SiSeS (space group P2$_{1}$/c, #14) | a learned potential, harmonic, on a structure that the potential relaxed and DFT didn't | upper edge divided by lower edge of the lowest-frequency gap in the phonon spectrum computed with a machine-learning force field (1 without a gap) 1.26 | zero-point energy from a machine-learned potential 50.0 meV atom⁻¹ | vibrational entropy at 298 K from a machine-learning potential 84.0 J/(mol K)